{"formula": "Ge", "sg": "No. 63", "xc": "r2SCAN+SOC", "density of states N(E) averaged over approximately E_F ± 0.2 eV [states/eV per atom]": 0.411, "Fermi-surface average of v_F [10⁵ m/s]": 14.83}
{"formula": "TiSn2O6", "sg": "P42/mnm", "xc": "r²SCAN", "position of the strongest infrared absorption band [cm^-1]": 230, "intensity of the strongest IR band [km/mol]": 2627, "infrared intensity sum [km/mol]": 11405, "highest polar LO phonon frequency [cm^-1]": 762}